At the LDA level, triclinic CuAgZnBr4 (P1, triclinic) (P1 order with 50% unlike pairs) (remark: doubtful: it includes the strain energy of another functional's geometry) shows a ΔE relative to the P222 configuration of 20.22 meV per atom.